According to r2SCAN meta-GGA, orthorhombic SrCa(CO<sub>3</sub>)<sub>2</sub> in No. 26 (remark: signs depend on the cell's orientation) has a SHG coefficient d<sub>31</sub> of -0.96 pm/V, a SHG coefficient d<sub>32</sub> of 0.95 pm/V and a SHG coefficient d<sub>33</sub> of 0.24 pm/V.

According to r2SCAN meta-GGA, tetragonal Ca<sub>2</sub>GeSiN<sub>4</sub> in No. 82 (remark: signs depend on the cell's orientation) has a SHG coefficient d<sub>14</sub> of 7.19 pm/V and a SHG coefficient d<sub>31</sub> of -2.12 pm/V.

According to r2SCAN meta-GGA, orthorhombic cobalt arsenide sulfide (CoAsS) in No. 29 (remark: signs depend on the cell's orientation) has a SHG coefficient d<sub>33</sub> of -55.9 pm/V, a SHG coefficient d<sub>32</sub> of -19.7 pm/V and a SHG coefficient d<sub>31</sub> of -0.73 pm/V.